Compound & Symmetry & Case & Method & Remark & Result & expt. \\
\hline
O$_5$RuSi & #3 & - & r2SCAN+rVV10 & - & density ρ 4.17 g/cc; signed distance to the hull of all other phases (positive above) 60 meV/atom; E$_{coh}$ 5.47 eV per atom & - \\
SnGeSi2 & I-42d & - & r2SCAN meta-GGA & - & density ρ 4.26 g/cc; signed distance to the hull of all other phases (positive above) 100 meV/atom; E$_{coh}$ 4.01 eV per atom & - \\
BiAl(AsO3)(BO3) & P1 & - & r2SCAN meta-GGA & - & density ρ 4.73 g/cc; signed distance to the hull of all other phases (positive above) 53 meV/atom; E$_{coh}$ 5.30 eV per atom & - \\
glassy Si-La-Al-O-N (cation ratio Si:La:Al = 40:37:23, N/(N+O) = 0.2) & - & - & a learned potential & - & density ρ 4.312 g/cc; number density 71.111 atoms/nm³; average cation coordination number 5.209 & - \\
Ge$_2$NiSr & #63 & - & r2SCAN meta-GGA & - & density ρ 6.13 g/cc; signed distance to the hull of all other phases (positive above) -8 meV/atom; E$_{coh}$ 4.10 eV per atom; DOS(E$_F$) 0.51 per eV per atom & - \\
BeMnSi & #63 & ISPIN = 1 & r2SCAN meta-GGA & - & density ρ 5.14 g/cc; E$_{coh}$ 3.97 eV per atom; DOS(E$_F$) 0.302 per eV per atom & - \\
PoSc & #194 & - & r2SCAN meta-GGA & - & density ρ 7.47 g/cc; signed distance to the hull of all other phases (positive above) 15 meV/atom; E$_{coh}$ 4.07 eV per atom; DOS(E$_F$) 0.69 per eV per atom & - \\
Bi$_4$GeHg$_2$ & #166 & - & r2SCAN+rVV10 & - & density ρ 9.94 g/cc; signed distance to the hull of all other phases (positive above) 56 meV/atom; E$_{coh}$ 2.19 eV per atom; DOS(E$_F$) 0.25 per eV per atom & - \\
Ba$_2$O$_9$Ti$_5$ & #123 & - & r2SCAN meta-GGA & - & density ρ 5.55 g/cc; signed distance to the hull of all other phases (positive above) 41 meV/atom; E$_{coh}$ 6.46 eV per atom; DOS(E$_F$) 0.15 per eV per atom & - \\
glassy SiZnZrO$_x$ (Si:Zn:Zr = 64:23:13) & - & - & r2SCAN+rVV10 & a learned potential made the glass & density ρ 3.184 g/cc; Young modulus 69.663 GPa; average cation coordination number 4.222; average bond length 1.780 Å; formation energy per atom -2.793 eV per atom & - \\
AsFZr & #7 & - & r2SCAN+rVV10 & - & density ρ 6.00 g/cc; signed distance to the hull of all other phases (positive above) 66 meV/atom; E$_{coh}$ 5.65 eV per atom; DOS(E$_F$) 0.17 per eV per atom & - \\
antifluorite Be$_2$C & - & - & r2SCAN meta-GGA & - & density ρ 2.47 g/cc; signed distance to the hull of all other phases (positive above) -289 meV/atom; E$_{coh}$ 5.36 eV per atom & density = 2.4 g/cm³, cohesive energy = 5.12 eV per atom (cubic, atomization energy from thermochemical data at 298 K) \\
amorphous Ta65Ir21Si14 & - & - & r2SCAN meta-GGA & a learned potential made the glass & density ρ 15.901 g/cc; CN_avg 12.337; average bond length 2.897 Å; formation energy per atom -0.316 eV per atom & - \\
Ni$_5$PTl & #123 & - & r2SCAN meta-GGA & - & density ρ 10.09 g/cc; average nearest-neighbor distance 2.333 Å; lattice parameter a 3.674 Å; cell parameter along the c axis 6.444 Å; mean distance d$_{avg}$ of the 12 nearest atoms from the Tl site 2.658 Å & - \\
Be$_5$Cd$_2$Te$_7$ & #119 & - & r2SCAN+rVV10 & - & density ρ 5.40 g/cc; signed distance to the hull of all other phases (positive above) 46 meV/atom; E$_{coh}$ 3.26 eV per atom & - \\
B$_2$Ga & #191 & - & DFT (PBEsol) & - & density ρ 5.448 g/cc; average nearest-neighbor distance 1.998 Å; lattice parameter a 3.056 Å; cell parameter along the c axis 3.442 Å; mean distance d$_{avg}$ of the 12 nearest atoms from the Ga site 2.465 Å & - \\
HfO$_9$V$_3$ & #9 & - & r2SCAN+U & - & density ρ 3.61 g/cc; signed distance to the hull of all other phases (positive above) 51 meV/atom & - \\
O$_{40}$PoSr$_{15}$W$_8$ & #1 & - & r2SCAN meta-GGA & - & density ρ 6.74 g/cc; signed distance to the hull of all other phases (positive above) 48 meV/atom; E$_{coh}$ 6.07 eV per atom & - \\
VF3 & C2/c & - & r2SCAN+U & - & density ρ 3.57 g/cc & VF3 (R-3c): density = 3.363 g/cm³ (292 K) \\
Ba$_2$O$_6$SiTi & #164 & - & r2SCAN meta-GGA & - & density ρ 5.34 g/cc; E$_{coh}$ 6.17 eV per atom & - \\
Mn$_3$N$_3$Ti & #123 & - & r2SCAN meta-GGA & - & density ρ 5.90 g/cc; signed distance to the hull of all other phases (positive above) 31 meV/atom; E$_{coh}$ 5.05 eV per atom; DOS(E$_F$) 0.35 per eV per atom & - \\
Ga$_2$O$_3$ & #206 & - & r2SCAN meta-GGA & - & density ρ 6.26 g/cc; signed distance to the hull of all other phases (positive above) 34 meV/atom; E$_{coh}$ 4.89 eV per atom & Ga2O3 (C2/m): cohesive energy = 4.94 eV per atom (heats of formation); Ga2O3 (hexagonal): density = 6440 kg/m³ \\
Ge$_9$K$_2$Rb$_2$ & #107 & - & r2SCAN meta-GGA & - & density ρ 3.61 g/cc; signed distance to the hull of all other phases (positive above) 38 meV/atom; E$_{coh}$ 3.07 eV per atom & - \\
amorphous zirconium hafnium aluminum tantalum oxide (Hf/(Zr+Hf+Al+Ta) = 0.24, Al/(Zr+Hf+Al+Ta) = 0.18, Ta/(Zr+Hf+Al+Ta) = 0.16) & - & - & r2SCAN+rVV10 & a learned potential made the glass & density ρ 6.678 g/cc; Young modulus 139.655 GPa; average cation coordination number 6.155; average bond length 2.064 Å; formation energy per atom -3.493 eV per atom & - \\
ReTcC & P63mc & - & r2SCAN meta-GGA & - & density ρ 14.39 g/cc; signed distance to the hull of all other phases (positive above) -6 meV/atom; E$_{coh}$ 7.23 eV per atom; DOS(E$_F$) 0.28 per eV per atom & - \\
ordered Sc$_2$Te$_{0.5}$Se$_{0.5}$ & #11 & - & r2SCAN meta-GGA & - & density ρ 4.82 g/cc & - \\
AlGe$_3$Sm$_2$ & #62 & - & r2SCAN meta-GGA & - & density ρ 6.85 g/cc & - \\
glassy SnGaO$_x$ (Sn:Ga = 64:36) & - & - & r2SCAN+rVV10 & a learned potential made the glass & density ρ 6.189 g/cc; Young modulus 128.632 GPa; average cation coordination number 5.472; average bond length 2.017 Å; formation energy per atom -1.823 eV per atom & - \\
Li3MgAg6 & P21/m & - & r2SCAN meta-GGA & - & density ρ 7.03 g/cc; signed distance to the hull of all other phases (positive above) 14 meV/atom; E$_{coh}$ 2.51 eV per atom; DOS(E$_F$) 0.28 per eV per atom & - \\
CuO$_5$Sc$_3$ & #194 & - & r2SCAN meta-GGA & - & density ρ 4.06 g/cc; signed distance to the hull of all other phases (positive above) 97 meV/atom; E$_{coh}$ 6.56 eV per atom & - \\
O$_6$RuScTi & #149 & - & r2SCAN+U & - & density ρ 4.82 g/cc; signed distance to the hull of all other phases (positive above) 13 meV/atom & - \\
LiLaMo6Se6S2 & P1 & - & r2SCAN+rVV10 & - & density ρ 6.62 g/cc; signed distance to the hull of all other phases (positive above) 20 meV/atom; E$_{coh}$ 5.01 eV per atom & - \\